1. monoclinic Ru2La3Ge3 in C2/m, lattice parameters set to La3Ru2Sn3 values: DFT (r2SCAN) bulk modulus K 42 GPa
2. triclinic C28H20Fe2N4O20Sr in P-1: r²SCAN+rVV10 maximum spin moment within an atomic sphere 3.88 μB
3. trigonal VWS3Se in P3m1: rVV10 (remark: without LO-TO splitting) top zone-centre optical mode 398 cm^-1
4. cubic FeNi3S4 in P-43m: DFT (r2SCAN) magnetic moment at the Ni site -0.59 μB, magnetic moment at the Fe site 2.26 μB, magnetic moment at the S site -0.07 μB
5. orthorhombic K3SmB2O6 in Pnma: DFT (r2SCAN) ΔHf -2.68 eV/atom
6. tetragonal PdCs2I2Cl4 in I4/mmm, hole transport: r²SCAN with spin–orbit coupling (remark: The undoped crystal's own electrons and holes change the coefficient by 10 μV/K or more up to 10¹⁸ per cm³ at 600 K and up to 10¹⁹ at 900 K, and the second set's often at heavier doping and lower temperature too. Those values, of which some even have their sign reversed, hang on the gap, and on giving electrons and holes the same relaxation time. r2SCAN usually makes a gap too narrow. HSE06 gives these bands a gap of 1.30 eV) (PF/τ)_max (300 K) 7.5 ×10¹⁰ W/(m K² s), (PF/τ)_max (600 K) 19 ×10¹⁰ W/(m K² s), (PF/τ)_max (900 K) 29 ×10¹⁰ W/(m K² s)
7. monoclinic CrPSe3S in C2/m: r²SCAN+rVV10 (remark: without LO-TO splitting) top zone-centre optical mode 464 cm^-1
8. monoclinic Ti2HfMg3N6 in C2/m: r²SCAN with spin–orbit coupling (remark: The undoped crystal's own electrons and holes change the coefficient by 10 μV/K or more up to 10¹⁹ per cm³ at 900 K, and the second set's often at heavier doping and lower temperature too. Those values hang on the gap, and on giving electrons and holes the same relaxation time. r2SCAN usually makes a gap too narrow. HSE06 gives these bands a gap of 1.49 eV) thermopower S (undoped, best-conducting direction, 600 K) -72 μV K⁻¹, thermopower S (undoped, best-conducting direction, 900 K) -68 μV K⁻¹, intrinsic Seebeck coefficient along the second most conductive axis at 600 K -47 μV K⁻¹, intrinsic Seebeck coefficient along the second most conductive axis at 900 K -70 μV K⁻¹, Seebeck coefficient S of the undoped material at 600 K along the principal axis of lowest conductivity -421 μV K⁻¹, Seebeck coefficient S of the undoped material at 900 K along the principal axis of lowest conductivity -230 μV K⁻¹
9. tetragonal Co4TiGe3 in I4/mmm, biaxially strained by -2.4% in the (001) plane: DFT-PBEsol unit-cell parameter a 3.981 Å, c-axis lattice parameter 12.00 Å, ρ 8.758 g/cm3, avg. NN distance rNN 2.457 Å, distance from titanium to the closest atom in its first coordination shell 2.521 Å, maximum distance from Ti to its first-shell neighbors 2.949 Å
10. orthorhombic TiCuLa2Se5 in Cmc2_1: DFT (r2SCAN) absolute value of eQV_zz/h at the titanium nucleus 16.7 MHz, highest Ti NQR frequency 3.56 MHz
11. triclinic MnCu2KCl8 in P-1: r²SCAN+U+rVV10 V/N 23.9 Å³/atom
12. Rh7Ir5 in Cmmm: DFT (r2SCAN) unscreened Drude ħω_p 8.18 eV, minimum unscreened plasma energy over polarizations 7.95 eV, plasmonic figure of merit −ε′/ε″ at 633 nm 0.88, opaque-surface solar absorptance α_sol 18 %, fraction of daylight transmitted by a 10-nm-thick film 9 %, hyperbolic window width 0.00 eV